Computed values

monoclinic Mg2Zn4InGa3O12 [No. 6]
functional: DFT (LDA)
volume of the unit cell: 248.6 Å³
number of formula units Z: 1
volume per atom: 11.30 Å³

tetragonal CaCu2GaAl [No. 119]
functional: hybrid DFT (HSE06)
volume of the unit cell (Z = 2): 180.6 Å³

cubic Ni6PtSb [No. 225]
functional: DFT (r2SCAN)
volume of the unit cell (32 atoms): 393.6 Å³

HfGeSi [F222]
functional: DFT-PBE
volume of the unit cell (Z = 8): 409.0 Å³

Cd4S3Te [Amm2]
functional: r²SCAN+D3(BJ)+SOC
volume of the unit cell (16 atoms): 435.1 Å³

triclinic Ag4Tl4S6TeSe [No. 1]
functional: DFT (r2SCAN)
volume of the unit cell: 434.1 Å³
number of formula units Z: 1
volume per atom: 27.13 Å³

FeCo2Pd [P4mm]
functional: DFT-PBE
volume of the unit cell: 49.48 Å³
number of atoms in the cell: 4
volume per atom: 12.37 Å³

CsSnBrI2 perovskite [No. 123]
functional: PET-MAD-S 1.6 (machine-learned potential)
volume of the unit cell: 225.5 Å³
number of atoms in the cell: 5

triclinic Lu3Sb3TeO12 [No. 1]
functional: rev-vdW-DF2
volume of the unit cell: 260.7 Å³
number of atoms in the cell: 19

tetragonal Rb2SeBr4 [No. 139]
functional: PET-OMat-S (machine-learned potential)
volume of the unit cell (14 atoms): 573.0 Å³
volume per atom: 40.93 Å³

tetragonal NiSn3Sb4 [No. 121]
functional: HSE06+D3
volume of the unit cell: 486.6 Å³
number of formula units Z: 2
volume per atom: 30.41 Å³

tetragonal PbTi2SnO6 [No. 123]
functional: DFT-PBEsol
volume of the unit cell (Z = 1): 119.9 Å³

tetragonal SrInN [No. 129]
functional: DFT (r2SCAN)
volume of the unit cell (6 atoms): 125.1 Å³
volume per atom: 20.85 Å³

langasite-type Ba3Ga3NbSi2O14
functional: hybrid DFT (HSE06)
volume of the unit cell: 328.7 Å³
number of atoms in the cell: 23
volume per atom: 14.29 Å³

orthorhombic AgCuNiSn [No. 40]
functional: SevenNet-l3i5 (machine-learned potential)
volume of the unit cell: 249.6 Å³
number of atoms in the cell: 16

orthorhombic Cr3Rh7 [No. 38]
functional: DFT (r2SCAN)
volume of the unit cell: 270.4 Å³
number of atoms in the cell: 20

orthorhombic LiPr2Se3H [No. 71]
functional: MACE-MPA-0 (machine-learned potential)
volume of the unit cell: 303.1 Å³
number of atoms in the cell: 14
volume per atom: 21.65 Å³

cubic Ca2C [No. 225]
functional: DFT (r2SCAN)
volume of the unit cell: 244.8 Å³
number of formula units Z: 4

orthorhombic La4Au3Li [No. 25]
functional: PET-OMAD-S (machine-learned potential)
remark: doubtful: it relaxed to a cell whose proportions differ from the given one's by over 8%
volume of the unit cell (Z = 1): 212.8 Å³
volume per atom: 26.60 Å³

triclinic Hg7Cd16RhSe16S8 [No. 1]
functional: r²SCAN+rVV10
volume of the unit cell (Z = 1): 1305 Å³

cubic Al [No. 213]
functional: CHGNet 0.3.0 (machine-learned potential)
volume of the unit cell: 346.4 Å³
number of atoms in the cell: 20

cubic BSe [No. 216]
functional: DFT (LDA)
volume of the unit cell: 114.0 Å³
number of formula units Z: 4

Ti2MoN3 [P-3m1]
functional: MACE-MPA-0 (machine-learned potential)
volume of the unit cell (6 atoms): 58.75 Å³
volume per atom: 9.791 Å³

rhombohedral MgZrN2 [No. 166]
functional: DFT (r2SCAN)
volume of the unit cell (hexagonal axes, 12 atoms): 137.6 Å³